DFT results

Crystal  Symmetry  Case  Theory  Formation energy per atom [eV atom⁻¹]
Ni4SnBiSb2  Pmm2  2 + 2 superlattice  PET-OMat-S (machine-learned potential)  -0.08